DFT results

ZrNiAl2 [Cmcm], spin-orbit: if heavy by phonons alone in r2SCAN, at 300 K => ρ_ph(300 K) from r2SCAN with any SOC correction 27.85 μΩ-cm, electron mean free path λ at room temperature (r2SCAN, with any SOC correction) 7.9 nm
Li4Ag3Se [Cmcm], spin-orbit: if heavy by phonons alone in r2SCAN, at 300 K => ρ_ph(300 K) from r2SCAN with any SOC correction 13.66 μΩ-cm, electron mean free path λ at room temperature (r2SCAN, with any SOC correction) 18.4 nm